When BaMn(CO₃)₂ (barium manganese carbonate) [No. 148] is calculated with r²SCAN+U, the mean Ba Bader volume is 24.4 Å^3, the mean Mn Bader volume is 9.8 Å^3, the mean C Bader volume is 3.4 Å^3 and the mean O Bader volume is 14.8 Å^3.
When Ba₄YMg₅ [No. 123] is calculated with r2SCAN, the mean Ba Bader volume is 35.9 Å^3, the mean Y Bader volume is 27.9 Å^3 and the mean Mg Bader volume is 42.5 Å^3.
We ran r2SCAN on beta-Au₇Ga₂ and found that its mean Au Bader volume is 18.5 Å^3 and its mean Ga Bader volume is 12.4 Å^3.
We ran r²SCAN+U on BaFe₂(PO₄)₂ [No. 1] and found that its mean Ba Bader volume is 24.4 Å^3, its mean Fe Bader volume is 9.0 Å^3, its mean P Bader volume is 2.8 Å^3 and its mean O Bader volume is 14.2 Å^3.